cubic Th<sub>6</sub>CCl<sub>15</sub> (Im-3m) by r2SCAN+rVV10 -> mean Th Bader volume 21.9 Å^3, mean C Bader volume 18.0 Å^3, mean Cl Bader volume 32.1 Å^3
LaNbO3(TeO3) (P-1) by r2SCAN meta-GGA -> effective mass of electrons (24° from the normal to the a–c plane) 3.6 m₀, electron effective mass along a direction 5° from [001] 7.3 m₀, effective electron mass at 26° to the a direction 9.6 m₀
monoclinic AgTaO<sub>3</sub> (C2/m), +1.6% biaxial strain in the (010) plane, other dimensions held by GGA-PBEsol -> lowest q = 0 optical phonon frequency ν<sub>opt</sub> (minus sign if imaginary) 40.37 cm^-1, ε<sub>∞</sub> (isotropic average) 5.071, mean long-wavelength refractive index 2.252
Sr2ZnBiN (P4/mmm) by r2SCAN meta-GGA -> 400–700 nm absorption cross section per volume of a sphere in water in the small-particle limit 17 μm²/μm³, 700–1350 nm absorption cross section per volume of a sphere in water in the small-particle limit 6.7 μm²/μm³
rhombohedral Bi<sub>2</sub>Sn<sub>3</sub>Te<sub>6</sub> (R-3m) by r2SCAN+rVV10 -> shear modulus μ 23 GPa, Young's modulus (Y) 58 GPa
orthorhombic Ca<sub>2</sub>NiRhSn<sub>2</sub> (Pmc2<sub>1</sub>) by r2SCAN meta-GGA -> real part of the dielectric constant at a wavelength of 633 nm -3.1, imaginary part of the dielectric constant at a wavelength of 633 nm 10
Mg2WMoO6 (P1) by r2SCAN+U -> electron effective mass m* 6.80 m₀
KZnPO4 (Pna21), electrons by HSE06+SOC -> Seebeck coefficient S at T = 600 K and doping concentration 1e+18 cm⁻³ -492 uV/K, Seebeck coefficient S at T = 600 K and doping concentration 1e+19 cm⁻³ -297 uV/K, Seebeck coefficient S at T = 600 K and doping concentration 1e+20 cm⁻³ -123 uV/K
half-Heusler TiCoAs by r2SCAN meta-GGA -> 1D u<sub>rms</sub>(Ti) at 298 K 0.060 Å, 1D u<sub>rms</sub>(Co) at 298 K 0.059 Å, 1D u<sub>rms</sub>(As) at 298 K 0.059 Å
trigonal CsCaUCl<sub>6</sub> (P-31c) by r2SCAN+U shifted to the HSE06 gap -> refractive index at 589 nm (E ⊥ c) 1.64, index of refraction for c-polarized light (589 nm) 1.62
monoclinic IrSbSe<sub>4</sub> (C2/m) by r2SCAN+rVV10 -> r2SCAN Boltzmann-transport lattice thermal conductivity κ<sub>l</sub> along the best-conducting direction at 300 K 25.80 W m-1 K-1
cubic La<sub>2</sub>O<sub>3</sub>, conduction electrons by HSE06+SOC -> Seebeck coefficient S at T = 300 K and doping concentration 1e+18 cm⁻³ -426 uV/K, Seebeck coefficient S at T = 300 K and doping concentration 1e+19 cm⁻³ -234 uV/K, Seebeck coefficient S at T = 300 K and doping concentration 1e+20 cm⁻³ -83 uV/K
monoclinic Li<sub>2</sub>SrI<sub>4</sub> (C2/m) by r2SCAN+rVV10 -> nearest-neighbour bond length d(Li–I) 2.72 Å, nearest-neighbour bond length d(Sr–I) 3.25 Å
orthorhombic CoPt<sub>14</sub>Zn (Amm2) by r2SCAN meta-GGA -> nearest-neighbour bond length d(Co–Pt) 2.70 Å, nearest-neighbour bond length d(Pt–Zn) 2.70 Å, nearest-neighbour spacing d(Pt–Pt) 2.73 Å
orthorhombic CsBi<sub>3</sub>Se<sub>5</sub> (Pnma) by HSE06 hybrid DFT -> calculated min. direct gap 1.62 eV, calculated SOC-corrected band gap 0.89 eV, calculated smallest direct gap including spin–orbit coupling (SOC) 0.99 eV
diamond cubic Si (Fd-3m), (Bi<sub>Si</sub> + C<sub>Si</sub>) complex by HSE06 hybrid DFT (remark: shallow levels aren't counted) -> maximum stable defect charge q 1 e, most negative stable charge state -1 e